r2SCAN+SOC gives juangodoyite Na2Cu(CO3)2 a spin magnetisation of 0.09 T.
r2SCAN+SOC predicts that EuHI (P4/nmm) has a spin magnetisation of 1.11 T.
r2SCAN+SOC predicts that VNi9In2 (P4/mmm) has a spin magnetisation of 0.06 T.
r2SCAN+SOC gives K2CuF4 (Cmce) a spin magnetisation of 0.11 T.
r2SCAN+SOC predicts that YNi6Pt6 intermetallic (Immm) has a spin magnetisation of 0.40 T.
r2SCAN+SOC predicts that Ca3Cr2O8 (calcium chromium oxide) (C2) has a spin magnetisation of 0.14 T.
r2SCAN+SOC gives Fe6AlSi (iron aluminum silicide) (P4/mmm) a spin magnetisation of 1.78 T. Experimentally, Fe3Al0.5Si0.5 (alloy, Fm-3m) has a saturation moment per atom of 1.18 μB (spontaneous magnetisation at 300 K, vibrating sample magnetometer).
r2SCAN+SOC gives MnCoRh2 intermetallic (P4/mmm) a spin magnetisation of 1.75 T.